{"compound": "HfTiCu3", "space_group": "P4/nmm", "method": "GGA-PBEsol", "unit cell volume [Å³]": 143.0, "number of atoms in the cell": 10, "volume per atom [Å³]": 14.30}
{"compound": "EuGe2-type strontium digermanide", "method": "r²SCAN", "unit-cell volume (3 atoms) [Å³]": 76.04, "volume per atom [Å³]": 25.35}
{"compound": "Ti2GeSi3", "space_group": "P2/c", "method": "PET-OMat-S (machine-learned potential)", "unit cell volume [Å³]": 175.8, "number of formula units Z": 2}
{"compound": "GaCdAgSe3", "space_group": "Cm", "method": "r²SCAN", "unit cell volume (Z = 2) [Å³]": 315.0}
{"compound": "LiCuO2", "space_group": "C2/m", "method": "PET-OMAD-S (machine-learned potential)", "unit cell volume (Z = 2) [Å³]": 74.32}
{"compound": "WMgN2", "space_group": "P6_3mc", "method": "PET-OMat-S (machine-learned potential)", "cell volume (8 atoms) [Å³]": 88.37}
{"compound": "GaInAu2Se4", "space_group": "I-42m", "method": "HSE", "cell volume V [Å³]": 417.7, "number of formula units Z": 2}
{"compound": "CuInSn6", "space_group": "R-3", "method": "GGA-PBEsol", "volume of the conventional unit cell (hexagonal axes) [Å³]": 607.4, "number of formula units Z": 3, "volume per atom [Å³]": 25.31}
{"compound": "BiDyO2Cl2", "space_group": "Pmma", "method": "HSE", "unit cell volume (Z = 2) [Å³]": 226.4, "volume per atom [Å³]": 18.87}
{"compound": "Li3B4", "space_group": "R-3m", "method": "r²SCAN+rVV10", "unit cell volume (hexagonal axes, 21 atoms) [Å³]": 193.0, "volume per atom [Å³]": 9.190}
{"compound": "wurtzite-stannite CZSiS", "method": "r²SCAN", "unit cell volume [Å³]": 286.6, "number of atoms in the cell": 16}
{"compound": "potassium hexafluorotantalate(V) (KTaF6)", "space_group": "R-3", "method": "r²SCAN", "unit cell volume (hexagonal axes) [Å³]": 565.4, "number of formula units Z": 3, "volume per atom [Å³]": 23.56}